{"compound": "Ag6IrCl12", "space_group": "R-3", "method": "r2SCAN+rVV10", "exfoliation energy without relaxing the layer [meV/Å²]": 23.0, "layer spacing in the crystal [Å]": 3.95, "shortest contact between layers [Å]": 3.03}